According to DFT-PBE, a Sn-on-Bi substitution in BiRuO3 (space group R3c) (1 in 6) (remark: doubtful) has a density of states within about 0.4 eV of the Fermi level of 0.540 states/eV per atom.

According to DFT-PBE, YTiC4 (space group Pmmm) has a density of states within about 0.4 eV of the Fermi level of 0.261 states/eV per atom.